We ran optB88-vdW on MgHfPd in P4/nmm, no. 129 (remark: doubtful: it includes the strain energy of another functional's geometry) and found that its formation enthalpy is -0.56 eV per atom. We ran DFT-r2SCAN on MoCr₂Ge in Ama2, no. 40 (under 6 GPa) and found that its a-axis length is 4.624 Å, its b is 6.608 Å, its lattice parameter c is 6.620 Å, its crystal density is 8.952 g/cm³, its mean nearest-neighbour (NN) spacing is 2.376 Å and its shortest center-to-vertex distance in the Cr coordination polyhedron is 2.312 Å. We ran r2SCAN+rVV10 on C₁₀H₈CoN₆O₄S₂ in P1̄, no. 2 and found that its elastic stiffness constant C24 is -0.5 GPa, its elastic stiffness constant C25 is -1.8 GPa, its elastic stiffness constant C26 is -9.0 GPa, its elastic stiffness constant C34 is -5.2 GPa, its elastic stiffness constant C35 is 4.7 GPa and its elastic stiffness constant C36 is -3.6 GPa. When a dilute Cr solute in Ni2Si in Pnma is calculated with DFT-r2SCAN (remark: it replaces Ni), the E_sol at the solubility limit is 0.57 eV, the volume change ΔV is 4.4 Å³ per solute atom and the solute magnetic moment is 2.7 μB.